{"compound": "SnPt2Pd6", "space_group": "C2/m, #12", "method": "r2SCAN", "orbital-resolved DOS at EF for Pd 4d (eV⁻¹ per Pd atom)": 0.93, "orbital-resolved DOS at EF for Pt 5d (eV⁻¹ per Pt atom)": 1.22, "orbital-resolved DOS at EF for Sn 5s (eV⁻¹ per Sn atom)": 0.10, "orbital-resolved DOS at EF for Sn 5p (eV⁻¹ per Sn atom)": 0.19}
{"compound": "Al3AgY6", "space_group": "P21/m, #11", "method": "r2SCAN", "orbital-resolved DOS at EF for Y 4d (eV⁻¹ per Y atom)": 1.01, "orbital-resolved DOS at EF for Ag 4d (eV⁻¹ per Ag atom)": 0.099, "orbital-resolved DOS at EF for Al 3p (eV⁻¹ per Al atom)": 0.38}